DFT results

Within r2SCAN meta-GGA, Hf2AlGe2 [C2/m] is found to have a cell volume of 176.6 Å³, a number of atoms in the cell of 10 and a volume per atom of 17.66 Å³.
Nb₆C₅N [P3̄1m] was studied in PET-OMAD-S (machine-learned potential), where its cell volume (Z = 1) equals 130.2 Å³.
Li₂YBiS₄ [C2/m] was studied in DFT (PBEsol), where its cell volume equals 323.5 Å³ and its number of formula units Z equals 2.
C₈H₆Te₂ [P2₁/c] was studied in r²SCAN+D3(BJ), where its cell volume (Z = 2) equals 429.5 Å³ and its volume per atom equals 13.42 Å³.
Y₄RhIn₁₂ [Im3̄m] was studied in r2SCAN meta-GGA, where its cell volume (Z = 2) equals 812.9 Å³.
Within SG4, SrMg₅P₄ [P3̄m1] is found to have a cell volume of 208.0 Å³, a number of formula units Z of 1 and a volume per atom of 20.80 Å³.
C₉H₂₀LiN₃O₂S [P1̄] was studied in r²SCAN+rVV10, where its cell volume equals 642.2 Å³, its number of formula units Z equals 2 and its volume per atom equals 8.920 Å³.
MoRh3 [Pm-3m] was studied in DFT (PBEsol), where its cell volume equals 55.31 Å³ and its number of atoms in the cell equals 4.
LiCrS₂ [C2/m] was studied in PET-OMat-S (machine-learned potential), where its cell volume (Z = 2) equals 126.8 Å³.
Within r²SCAN+D3(BJ), Sc₃VO₄Br₄ [Fmm2] is found to have a cell volume of 941.4 Å³ and a number of formula units Z of 4.
Within vdW-DF2, Sr₂ScNbO₆ [I4/m] is found to have a cell volume (Z = 2) of 280.3 Å³.
Within r2SCAN meta-GGA, BaRhIn [P21/c] is found to have a cell volume of 353.4 Å³, a number of atoms in the cell of 12 and a volume per atom of 29.45 Å³.
LiCr₂O₄ [C2/m] was studied in PBE+U, where its cell volume equals 145.3 Å³ and its number of atoms in the cell equals 14.
Cs3RbFe2O5 [C2/c] was studied in PBE+U, where its cell volume equals 1018 Å³, its number of formula units Z equals 4 and its volume per atom equals 23.13 Å³.
Within DFT (PBE), SnSrHf2O6 [Amm2] is found to have a cell volume of 290.6 Å³, a number of atoms in the cell of 20 and a volume per atom of 14.53 Å³.
CsCl [F4̄3m] was studied in PET-MAD-S 1.6 (machine-learned potential), where its cell volume equals 460.3 Å³ and its number of formula units Z equals 4.
Mg₂Cr₅C₃ [R3m] was studied in r2SCAN meta-GGA, where its cell volume (hexagonal axes) equals 376.2 Å³ and its number of formula units Z equals 3.
BaPtAs [P6̄m2] was studied in DFT (PBEsol), where its cell volume equals 75.69 Å³ and its number of atoms in the cell equals 3.
Ti₅NbAl₆ [Immm] was studied in DFT (PBEsol), where its cell volume (Z = 2) equals 380.5 Å³ and its volume per atom equals 15.86 Å³.
Within DFT (PBEsol), Mg₂Zn₅CdO₈ [P1] is found to have a cell volume (16 atoms) of 196.8 Å³.
Within r²SCAN+D3(BJ), La₄CuIn₃ [Pmm2] is found to have a cell volume of 243.7 Å³ and a number of atoms in the cell of 8.
LaNiB [P-1] was studied in r2SCAN meta-GGA, where its cell volume equals 201.8 Å³, its number of atoms in the cell equals 12 and its volume per atom equals 16.82 Å³.
In₄NPAs₂ [P4̄m2] was studied in r2SCAN meta-GGA, where its cell volume equals 192.2 Å³ and its number of formula units Z equals 1.
W₂GaC [R3̄m] was studied in r²SCAN-L, where its cell volume (hexagonal axes) equals 158.7 Å³, its number of atoms in the cell equals 12 and its volume per atom equals 13.23 Å³.